First-principles data

r²SCAN+rVV10 run on 1T-ZrSe2 [P-3m1] finished: mass per unit volume = 5.38 g cm⁻³, energy above the convex hull of competing phases = -127 meV per atom, cohesive energy of the solid = 5.36 eV/atom; vs measured: density = 5.47 g/cm³, cohesive energy = 5.09 eV per atom (heats of formation)
r²SCAN run on cubic Co4GaS8 [F-43m, #216] finished: mass per unit volume = 4.31 g cm⁻³
r²SCAN run on amorphous Ni46Fe20Co19Ta15 (remark: a learned potential made the glass) finished: mass density ρm = 10.562 g cm⁻³, energy of formation = 0.002 eV/atom
r²SCAN run on orthorhombic TaCo2 [Cmmm, #65] finished: mass per unit volume = 13.33 g cm⁻³, mean distance to the closest neighbouring atom = 2.516 Å, lattice parameter a = 3.656 Å, b-axis lattice constant = 11.39 Å, lattice parameter c = 3.575 Å, average Co-site bond length (12 nearest neighbors) = 2.589 Å; vs measured: TaCo2 (α, MgZn2 type, P63/mmc): density = 12.73 g/cm³ (X-ray density, X-ray diffraction)
r²SCAN run on monoclinic La15Ni8O32 [Cm, #8] finished: mass per unit volume = 6.89 g cm⁻³, energy above the convex hull of competing phases = 20 meV per atom, cohesive energy of the solid = 6.29 eV/atom, density of states at the Fermi level = 0.05 per eV per atom
r²SCAN+rVV10 run on lead bismuth barium tellurium oxide glass (Te/(Pb+Bi+Ba+Te) = 0.25, Bi/(Pb+Bi+Ba+Te) = 0.15, Ba/(Pb+Bi+Ba+Te) = 0.1) (remark: a learned potential made the glass) finished: mass density ρm = 7.187 g cm⁻³, Young's modulus of elasticity = 29.7 GPa, average cation coordination number = 4.37, avg. bond length = 2.318 Å, energy of formation = -1.39 eV/atom
r²SCAN+rVV10 run on tin silicon germanium oxide glass (Sn0.5Si0.3Ge0.2O2) (remark: a learned potential made the glass) finished: dens. = 4.74 g cm⁻³
r²SCAN run on monoclinic VCrTi2Ta2C6 [C2, #5] (remark: doubtful) finished: mass per unit volume = 8.600 g cm⁻³, mean distance to the closest neighbouring atom = 2.149 Å, lattice parameter a = 5.317 Å, b-axis lattice constant = 9.160 Å, lattice parameter c = 5.318 Å, ∠(a, c) of the conventional cell = 109.4 deg